Calculated properties

AsKS₅Sn [Pbam] | r2SCAN+rVV10 | heat capacity C_v at 50 K 59.2 J/(mol K) | heat capacity C_v at 100 K 112.8 J/(mol K) | heat capacity C_v at 200 K 164.0 J/(mol K) | heat capacity C_v at 298 K 181.6 J/(mol K) | heat capacity C_v at 600 K 194.4 J/(mol K) | heat capacity C_v at 1000 K 197.6 J/(mol K)
Ca2CoF6 [P21/c] | r2SCAN+U | heat capacity C_v at 50 K 32.4 J/(mol K) | heat capacity C_v at 100 K 93.6 J/(mol K) | heat capacity C_v at 200 K 167.4 J/(mol K) | heat capacity C_v at 298 K 194.4 J/(mol K) | heat capacity C_v at 600 K 216.0 J/(mol K) | heat capacity C_v at 1000 K 221.4 J/(mol K)
Sc3GaN [Pm-3m] | DFT (r2SCAN) | heat capacity C_v at 50 K 19.0 J/(mol K) | heat capacity C_v at 100 K 55.5 J/(mol K) | heat capacity C_v at 200 K 92.5 J/(mol K) | heat capacity C_v at 298 K 107.0 J/(mol K) | heat capacity C_v at 600 K 119.5 J/(mol K) | heat capacity C_v at 1000 K 123.0 J/(mol K)
Ni8GeSi7 [P-1] | DFT (r2SCAN) | heat capacity C_v at 50 K 45 J/(mol K) | heat capacity C_v at 100 K 163 J/(mol K) | heat capacity C_v at 200 K 301 J/(mol K) | heat capacity C_v at 298 K 349 J/(mol K) | heat capacity C_v at 600 K 386 J/(mol K) | heat capacity C_v at 1000 K 394 J/(mol K)
AsHgP [R3m] | r2SCAN+rVV10 | heat capacity C_v at 50 K 36.3 J/(mol K) | heat capacity C_v at 100 K 49.8 J/(mol K) | heat capacity C_v at 200 K 64.2 J/(mol K) | heat capacity C_v at 298 K 69.3 J/(mol K) | heat capacity C_v at 600 K 73.2 J/(mol K) | heat capacity C_v at 1000 K 74.4 J/(mol K)
Ba6As3O [Cmc21] | r2SCAN+rVV10 | heat capacity C_v at 50 K 139 J/(mol K) | heat capacity C_v at 100 K 203 J/(mol K) | heat capacity C_v at 200 K 234 J/(mol K) | heat capacity C_v at 298 K 242 J/(mol K) | heat capacity C_v at 600 K 248 J/(mol K) | heat capacity C_v at 1000 K 249 J/(mol K)
hexagonal elpasolite AlCs₂F₆Na [R3̄m] | DFT (r2SCAN) | heat capacity C_v at 50 K 62 J/(mol K) | heat capacity C_v at 100 K 120 J/(mol K) | heat capacity C_v at 200 K 186 J/(mol K) | heat capacity C_v at 298 K 214 J/(mol K) | heat capacity C_v at 600 K 239 J/(mol K) | heat capacity C_v at 1000 K 246 J/(mol K)
MgMnS₄V [Imm2] | DFT (r2SCAN) | heat capacity C_v at 50 K 28.0 J/(mol K) | heat capacity C_v at 100 K 83.3 J/(mol K) | heat capacity C_v at 200 K 138.6 J/(mol K) | heat capacity C_v at 298 K 156.8 J/(mol K) | heat capacity C_v at 600 K 170.1 J/(mol K) | heat capacity C_v at 1000 K 172.9 J/(mol K)
HfO₂ [Pmn2₁] | DFT (r2SCAN) | heat capacity C_v at 50 K 8.4 J/(mol K) | heat capacity C_v at 100 K 22.8 J/(mol K) | heat capacity C_v at 200 K 44.1 J/(mol K) | heat capacity C_v at 298 K 56.4 J/(mol K) | heat capacity C_v at 600 K 69.0 J/(mol K) | heat capacity C_v at 1000 K 72.6 J/(mol K) [experiment: HfO2 (phase not stated): heat capacity 60.25 J/(mol K) (298.15 K)]
BaCaMgSbAs [Cmc21] | r2SCAN+rVV10 | heat capacity C_v at 50 K 49.0 J/(mol K) | heat capacity C_v at 100 K 88.5 J/(mol K) | heat capacity C_v at 200 K 113.0 J/(mol K) | heat capacity C_v at 298 K 119.0 J/(mol K) | heat capacity C_v at 600 K 123.0 J/(mol K) | heat capacity C_v at 1000 K 124.0 J/(mol K)
Ba₂HfO₆V [I4/mmm] | r2SCAN+U | heat capacity C_v at 50 K 37 J/(mol K) | heat capacity C_v at 100 K 96 J/(mol K) | heat capacity C_v at 200 K 171 J/(mol K) | heat capacity C_v at 298 K 205 J/(mol K) | heat capacity C_v at 600 K 236 J/(mol K) | heat capacity C_v at 1000 K 244 J/(mol K)
BaCuS₂ScSe [Cmcm] | DFT (r2SCAN) | heat capacity C_v at 50 K 45.6 J/(mol K) | heat capacity C_v at 100 K 94.8 J/(mol K) | heat capacity C_v at 200 K 130.8 J/(mol K) | heat capacity C_v at 298 K 140.4 J/(mol K) | heat capacity C_v at 600 K 147.6 J/(mol K) | heat capacity C_v at 1000 K 148.8 J/(mol K)